First-principles data

triclinic Ca(OH)2·5H2O (P1, No. 1) by r²SCAN => heat of formation -1.3 eV per atom
fcc iridium by PBEsol => θD from the mean sound velocity 449.9 K; vs experiment: Debye temperature 420 K (cubic)
tetragonal GaBAs2 (P-4m2, No. 115), uniaxial strain ∥ [110]: -3.6% by PBEsol => bulk modulus 102 GPa
tetragonal Ba2Hg (I4/mmm, No. 139) by r2SCAN+rVV10 => width of the spectral range with hyperbolic behavior 0.00 eV, C* 6, L* 79, redness (a*) 3, CIE b* 5, minimum plasma frequency over polarization directions 3.26 eV